DFT results

| Crystal | Space group | Case | Functional | Remark | Result | expt. |
|---|---|---|---|---|---|---|
| Hf3TiCN3 | Pm-3m | - | PET-OMAD-S (machine-learned potential) | - | minimum optical phonon frequency ω$_{min}$ at the Γ point (imaginary modes negative) 146.5 cm^-1; mean linear thermal expansivity at 300 K 6.741 ppm/°C; mode-averaged Grüneisen parameter at T = 300 K 1.744; C$_{P}$(T = 300 K) 155.52 J/(mol K); entropy at 298.15 K 161.44 J/(mol K) | - |
| TaRu$_{4}$Au | F$\bar{4}$3m | in the TaFe$_{4}$Au lattice | PBEsol+DMFT | - | electronic specific-heat coefficient γ 16.584 mJ/(mol K²) | - |
| Rh$_{2}$SnSb | Pmc2$_{1}$ | - | r²SCAN | - | convex hull distance ΔE$_{hull}$ 0.0 meV atom⁻¹; cohesive energy 4.73 eV per atom; Fermi-level density of states 0.17 per eV per atom; bare Sommerfeld coefficient 1.64 mJ/(mol K²); theoretical density 9.99 g/cm^3; spin-orbit-corrected formation energy per atom -0.550 eV per atom | - |
| glassy Y$_{0.63}$Sc$_{0.21}$Zr$_{0.09}$Hf$_{0.07}$O$_{1.053}$N$_{0.351}$ | - | - | r2SCAN+rVV10 | a learned potential made the glass | vibrational entropy at 300 K 2.49 k_B per atom; ZPE 61.8 meV atom⁻¹ | - |
| Ti$_{4}$CoNi$_{8}$Al$_{3}$ | P4/mmm | under 8 GPa pressure | PBEsol+DMFT | - | electronic specific-heat coefficient γ 84.45 mJ/(mol K²) | - |
| ZrIrNiSn | R3m | - | PBEsol+DMFT | - | electronic specific-heat coefficient γ 10.324 mJ/(mol K²) | - |
| Ru$_{5}$Pt | P$\bar{6}$2m | - | r²SCAN | - | convex hull distance ΔE$_{hull}$ 19 meV atom⁻¹; cohesive energy 6.19 eV per atom; Fermi-level density of states 0.73 per eV per atom; bare Sommerfeld coefficient 10.38 mJ/(mol K²); theoretical density 14.09 g/cm^3; spin-orbit-corrected formation energy per atom 0.006 eV per atom | - |
| VPd$_{6}$Al | P4/mmm | - | r²SCAN | - | convex hull distance ΔE$_{hull}$ 2 meV atom⁻¹; cohesive energy 4.57 eV per atom; Fermi-level density of states 0.58 per eV per atom; bare Sommerfeld coefficient 11.04 mJ/(mol K²); theoretical density 10.26 g/cm^3 | - |
| Ti$_{2}$W$_{2}$CN | I$\bar{4}$m2 | - | PBEsol+DMFT | - | electronic specific-heat coefficient γ 12.510 mJ/(mol K²) | - |
| beta-MoB$_{2}$ | - | - | PBEsol+DMFT | - | electronic specific-heat coefficient γ 2.388 mJ/(mol K²) | MoB2 (phase not stated): Sommerfeld coefficient = 3.39 mJ/(mol K²) |
| MnFeTi(PO4)3 | R3c | - | r2SCAN+U | - | heat capacity at constant volume (50 K) 41 J/(mol K); heat capacity at constant volume (100 K) 117 J/(mol K); heat capacity at constant volume (200 K) 229 J/(mol K); heat capacity at constant volume (298 K) 295 J/(mol K); heat capacity at constant volume (600 K) 389 J/(mol K); heat capacity at constant volume (1000 K) 425 J/(mol K) | - |
| Ca$_{2}$LaSi$_{4}$ | Immm | - | r2SCAN, quasi-harmonic to first order, at constant pressure, with the electrons' part, if any | - | r2SCAN-calculated heat capacity Cp at 300 K 164.5 J/(mol K) | - |
| Sc$_{2}$AgAl$_{3}$ | P$\bar{6}$m2 | - | r²SCAN | - | convex hull distance ΔE$_{hull}$ 40 meV atom⁻¹; cohesive energy 4.05 eV per atom; Fermi-level density of states 0.59 per eV per atom; bare Sommerfeld coefficient 8.28 mJ/(mol K²); theoretical density 4.18 g/cm^3 | - |
| SrRh$_{2}$Zn$_{2}$ | I4/mmm | - | PBEsol+DMFT | - | electronic specific-heat coefficient γ 5.295 mJ/(mol K²) | - |
| Mg$_{2}$Mn(PO$_{4}$)$_{2}$ | P2$_{1}$/c | - | harmonic phonons (r2SCAN+U, with PBEsol+U's Born charges) | - | vibrational contribution to the entropy at T = 298 K from r2SCAN with a Hubbard U correction 205 J/(mol K); harmonic isochoric heat capacity at 298 K from r2SCAN with a Hubbard U correction 213 J/(mol K); lowest phonon frequency at cell-doubling wave vectors (r2SCAN+U, negative if imaginary) 54 cm^-1; upper limit over lower limit of the lowest-frequency gap in the r2SCAN+U phonon spectrum (set to 1 without a gap) 1.09; highest zone-centre mode frequency from r²SCAN+U, neglecting LO–TO splitting 1130 cm^-1; largest imaginary phonon frequency (r2SCAN+U, reported as negative, 0 if none) 0 cm^-1 | - |
| glassy Ge$_{31}$Sb$_{33}$Te$_{36}$ (at.%) | - | - | r2SCAN+rVV10 | a learned potential made the glass | vibrational entropy at 300 K 5.52 k_B per atom; ZPE 20.8 meV atom⁻¹ | - |
| YbB$_{4}$ | P4/mbm | - | r²SCAN | - | convex hull distance ΔE$_{hull}$ 0.0 meV atom⁻¹; cohesive energy 5.94 eV per atom; Fermi-level density of states 0.47 per eV per atom; bare Sommerfeld coefficient 5.50 mJ/(mol K²); theoretical density 7.15 g/cm^3; spin-orbit-corrected formation energy per atom -0.598 eV per atom | density = 7.24 g/cm³ (tetragonal, theoretical density) |
| Nb$_{3}$Te$_{2}$ | I4/mmm | - | a learned potential, harmonic, on a structure that the potential relaxed and DFT didn't | - | MLIP ratio of the top to the bottom of the first phonon gap (1 if gapless) 1.09; vibrational zero-point energy calculated with a machine learning force field 27.9 meV atom⁻¹; harmonic lattice entropy at 298 K from ML force field phonons 177.5 J/(mol K) | - |
| glassy Ge$_{7}$As$_{7}$Te$_{43}$S$_{43}$ (at.%) | - | - | r2SCAN+rVV10 | a learned potential made the glass | vibrational entropy at 300 K 4.92 k_B per atom; ZPE 29.7 meV atom⁻¹ | - |
| CoPt6Ga | P4/mmm | - | r²SCAN | - | convex hull distance ΔE$_{hull}$ 23 meV atom⁻¹; cohesive energy 5.49 eV per atom; Fermi-level density of states 0.76 per eV per atom; bare Sommerfeld coefficient 14.32 mJ/(mol K²); theoretical density 18.3 g/cm^3; spin-orbit-corrected formation energy per atom -0.259 eV per atom | - |
| CuMo$_{2}$SbO$_{8}$ | C2/c | - | r²SCAN | - | S$_{vib}$(50 K) 18 J/(mol K); S$_{vib}$(100 K) 67 J/(mol K); S$_{vib}$(200 K) 167 J/(mol K); S$_{vib}$(298 K) 251 J/(mol K); S$_{vib}$(600 K) 430 J/(mol K); S$_{vib}$(1000 K) 575 J/(mol K) | - |
| RhGa$_{3}$P$_{2}$ | Cm | - | PET-MAD, harmonic, at constant volume, on a structure that the potential relaxed and DFT didn't | - | constant-volume heat capacity C$_{V}$ at 298 K (MLIP, harmonic approximation) 135.0 J/(mol K) | - |
| ScMg$_{2}$Au$_{3}$ | P$\bar{3}$m1 | - | a learned potential, harmonic, on a structure that the potential relaxed and DFT didn't | - | MLIP ratio of the top to the bottom of the first phonon gap (1 if gapless) 2.15; vibrational zero-point energy calculated with a machine learning force field 26.6 meV atom⁻¹; harmonic lattice entropy at 298 K from ML force field phonons 245.4 J/(mol K) | - |
| YZnNiPb$_{2}$ | I$\bar{4}$m2 | - | PBEsol+DMFT | - | electronic specific-heat coefficient γ 3.215 mJ/(mol K²) | - |
| Cr$_{2}$Fe$_{3}$Ge$_{2}$ | R3m | - | r²SCAN | - | convex hull distance ΔE$_{hull}$ 83 meV atom⁻¹; cohesive energy 4.07 eV per atom; Fermi-level density of states 0.32 per eV per atom; bare Sommerfeld coefficient 5.25 mJ/(mol K²); theoretical density 7.41 g/cm^3 | - |
| Sb$_{3}$O$_{4}$F | P2$_{1}$/c | - | r²SCAN | - | heat capacity at constant volume (50 K) 44.8 J/(mol K); heat capacity at constant volume (100 K) 87.2 J/(mol K); heat capacity at constant volume (200 K) 136.8 J/(mol K); heat capacity at constant volume (298 K) 162.4 J/(mol K); heat capacity at constant volume (600 K) 188.0 J/(mol K); heat capacity at constant volume (1000 K) 195.2 J/(mol K) | - |
| Mg6Ga5Sn | Immm | - | r²SCAN | - | convex hull distance ΔE$_{hull}$ 78 meV atom⁻¹; cohesive energy 2.42 eV per atom; Fermi-level density of states 0.32 per eV per atom; bare Sommerfeld coefficient 8.9 mJ/(mol K²); theoretical density 4.41 g/cm^3; spin-orbit-corrected formation energy per atom -0.111 eV per atom | - |
| Fr$_{5}$Pt$_{3}$N$_{3}$ | P$\bar{6}$2m | - | r2SCAN+rVV10 | - | convex hull distance ΔE$_{hull}$ 0.0 meV atom⁻¹; Fermi-level density of states 0.31 per eV per atom; bare Sommerfeld coefficient 8.1 mJ/(mol K²); theoretical density 8.59 g/cm^3; spin-orbit-corrected formation energy per atom -0.206 eV per atom | - |
| Ba2AgAu3Sn4 | P-4m2 | - | r²SCAN | - | convex hull distance ΔE$_{hull}$ 0.0 meV atom⁻¹; cohesive energy 3.62 eV per atom; Fermi-level density of states 0.41 per eV per atom; bare Sommerfeld coefficient 9.6 mJ/(mol K²); theoretical density 9.12 g/cm^3; spin-orbit-corrected formation energy per atom -0.600 eV per atom | - |
| glassy Al$_{0.55}$Si$_{0.45}$O$_{0.827}$N$_{0.599}$ | - | - | r2SCAN+rVV10 | a learned potential made the glass | vibrational entropy at 300 K 1.44 k_B per atom; ZPE 100 meV atom⁻¹ | - |
| Mn$_{3}$RhS$_{6}$ | R$\bar{3}$ | - | r²SCAN | - | heat capacity at constant volume (50 K) 49 J/(mol K); heat capacity at constant volume (100 K) 128 J/(mol K); heat capacity at constant volume (200 K) 203 J/(mol K); heat capacity at constant volume (298 K) 227 J/(mol K); heat capacity at constant volume (600 K) 243 J/(mol K); heat capacity at constant volume (1000 K) 247 J/(mol K) | - |
| VSCl | C2/m | -2.4% uniaxial strain along [010] | PBEsol+DMFT | - | electronic specific-heat coefficient γ 11.043 mJ/(mol K²) | - |